{"formula": "Ge₂RhU", "sg": "Immm, no. 71", "xc": "r2SCAN", "states at the Fermi level per eV per atom of its element (U 6d)": 0.37, "states at the Fermi level per eV per atom of its element (U 5f)": 1.37, "states at the Fermi level per eV per atom of its element (Rh 4d)": 0.35, "states at the Fermi level per eV per atom of its element (Ge 4s)": 0.024, "states at the Fermi level per eV per atom of its element (Ge 4p)": 0.20}
{"formula": "AlCu₂Zn", "sg": "P4/mmm, no. 123", "xc": "r2SCAN", "states at the Fermi level per eV per atom of its element (Cu 3d)": 0.052, "states at the Fermi level per eV per atom of its element (Zn 3d)": 0.005, "states at the Fermi level per eV per atom of its element (Al 3p)": 0.23}
{"formula": "Nb6Cr5Fe", "sg": "Immm", "xc": "r2SCAN", "states at the Fermi level per eV per atom of its element (Nb 4d)": 0.45, "states at the Fermi level per eV per atom of its element (Cr 3d)": 0.87, "states at the Fermi level per eV per atom of its element (Fe 3d)": 0.42}
{"formula": "Zr3CBiN", "sg": "P-3m1", "xc": "r2SCAN", "states at the Fermi level per eV per atom of its element (Zr 4d)": 0.63, "states at the Fermi level per eV per atom of its element (C 2p)": 0.077, "states at the Fermi level per eV per atom of its element (Bi 6s)": 0.033, "states at the Fermi level per eV per atom of its element (Bi 6p)": 0.39, "states at the Fermi level per eV per atom of its element (N 2p)": 0.12}
{"formula": "Sc2RuPt", "sg": "P4/mmm", "xc": "r2SCAN", "states at the Fermi level per eV per atom of its element (Sc 3d)": 0.20, "states at the Fermi level per eV per atom of its element (Ru 4d)": 0.13, "states at the Fermi level per eV per atom of its element (Pt 5d)": 0.093}
{"formula": "AgSe₄Ti₂", "sg": "P2/m, no. 10", "xc": "r2SCAN", "states at the Fermi level per eV per atom of its element (Ag 4d)": 0.044, "states at the Fermi level per eV per atom of its element (Ti 3d)": 1.41, "states at the Fermi level per eV per atom of its element (Se 4p)": 0.11}
{"formula": "Au₄SbSn", "sg": "P1, no. 1", "xc": "r2SCAN", "states at the Fermi level per eV per atom of its element (Au 5d)": 0.10, "states at the Fermi level per eV per atom of its element (Sn 5s)": 0.075, "states at the Fermi level per eV per atom of its element (Sn 5p)": 0.56, "states at the Fermi level per eV per atom of its element (Sb 5s)": 0.040, "states at the Fermi level per eV per atom of its element (Sb 5p)": 0.54}
{"formula": "A-site-ordered perovskite Cu₃LaMn₄O₁₂", "xc": "r²SCAN+U", "states at the Fermi level per eV per atom of its element (La 5d)": 0.004, "states at the Fermi level per eV per atom of its element (La 4f)": 0.004, "states at the Fermi level per eV per atom of its element (Cu 3d)": 0.050, "states at the Fermi level per eV per atom of its element (Mn 3d)": 0.39, "states at the Fermi level per eV per atom of its element (O 2p)": 0.080}